First-principles data

ZrTiCu (Imma) / DFT-PBEsol / conventional cell volume: 199.1 Å³ / number of atoms in the cell: 12
FeCoPt (I4mm) / DFT-PBEsol / conventional cell volume: 74.66 Å³ / number of formula units Z: 2 / volume per atom: 12.44 Å³
MgAg$_{2}$ (C2/c) / PET-OMAD-S (machine-learned potential) / conventional cell volume: 206.0 Å³ / number of formula units Z: 4
Zn$_{2}$AlNO$_{2}$ (Cmc2$_{1}$) / PBEsol+D3(BJ) / conventional cell volume (Z = 4): 265.9 Å³ / volume per atom: 11.08 Å³
ThTe$_{3}$ (P2$_{1}$/m) / vdW-DF-cx / conventional cell volume (Z = 2): 273.9 Å³
Ba$_{2}$Sn$_{3}$O$_{8}$ (C2/m) / DFT (r2SCAN) / conventional cell volume: 421.7 Å³ / number of formula units Z: 2
ordered Hf$_{0.4}$Zr$_{0.6}$O$_{2}$ (Imm2) / DFT (r2SCAN) / conventional cell volume: 331.5 Å³ / number of atoms in the cell: 30
AlBP2 (P-3m1) / PBE+D3(BJ) / conventional cell volume (8 atoms): 114.2 Å³
MnNi (P4/mmm) / DFT-PBE / conventional cell volume (2 atoms): 23.40 Å³
double perovskite Ba2CoWO6 / DFT (r2SCAN) / conventional cell volume (Z = 4): 529.3 Å³
CdZnMoWO$_{8}$ (P2) / DFT-PBEsol / conventional cell volume (12 atoms): 140.5 Å³
Hf$_{2}$Ta$_{2}$GaSi (C2) / N12 / conventional cell volume: 207.6 Å³ / number of formula units Z: 2
CuHg$_{2}$GaS$_{4}$ (I$\bar{4}$) / HISS / conventional cell volume: 348.4 Å³ / number of atoms in the cell: 16
BaCuO$_{2}$ (P4/mmm) / DFT (r2SCAN) / conventional cell volume (4 atoms): 60.28 Å³
La$_{2}$Pd$_{5}$Si (I4mm) / DFT (r2SCAN) / conventional cell volume (Z = 2): 332.2 Å³
Li$_{3}$CrO$_{3}$F (Pmmm) / r2SCAN+U / conventional cell volume: 64.08 Å³ / number of formula units Z: 1
Sc$_{2}$CuRh$_{3}$Si$_{4}$ (C222) / DFT-PBEsol / conventional cell volume (Z = 2): 299.8 Å³
ZnPd$_{2}$Cu (Fm$\bar{3}$m) / DFT (LDA) / conventional cell volume: 206.8 Å³ / number of formula units Z: 4
Ni$_{7}$As$_{2}$Te (I4/mmm) / PET-OMat-S (machine-learned potential) / conventional cell volume (20 atoms): 268.4 Å³
Ti$_{6}$NbRu$_{5}$ (Immm) / DFT (r2SCAN) / conventional cell volume (Z = 2): 355.4 Å³
Sc$_{3}$InGaN$_{5}$ (Imm2) / r2SCAN+rVV10 / conventional cell volume (20 atoms): 224.2 Å³
forsterite (Mg2SiO4) (Pnma) / r2SCANh / conventional cell volume (Z = 4): 287.0 Å³
KCN (Pmmn) / RPBE / conventional cell volume: 155.6 Å³ / number of atoms in the cell: 6
Cd2Al2Te5 (C2) / r2SCAN+rVV10 / conventional cell volume: 589.5 Å³ / number of atoms in the cell: 18
Pb$_{3}$HgSe$_{4}$ (P4/mmm) / r2SCAN+SOC / conventional cell volume (8 atoms): 223.6 Å³
C22F14 (C2/m) / PET-OMAD-S+D3(BJ) (machine-learned potential) / conventional cell volume (72 atoms): 920.8 Å³
Pd$_{6}$MgIn (Cmmm) / DFT (r2SCAN) / conventional cell volume: 251.2 Å³ / number of atoms in the cell: 16
Ge$_{3}$Si$_{11}$ (R3m) / hybrid DFT (HSE06) / conventional cell volume (hexagonal axes, Z = 3): 867.1 Å³ / volume per atom: 20.64 Å³
VW$_{3}$ (Cmmm) / DFT (r2SCAN) / conventional cell volume: 122.1 Å³ / number of atoms in the cell: 8
Ba4 O8 Pd1 Ta1 (Cmmm, orthorhombic) / DFT (r2SCAN) / conventional cell volume: 451.1 Å³ / number of atoms in the cell: 28
K$_{2}$AgRhH$_{6}$ (P$\bar{3}$m1) / HISS / conventional cell volume (Z = 1): 153.6 Å³
PbMn$_{8}$Si$_{15}$O$_{40}$ (P$\bar{1}$) / r2SCAN+U / conventional cell volume: 641.9 Å³ / number of formula units Z: 1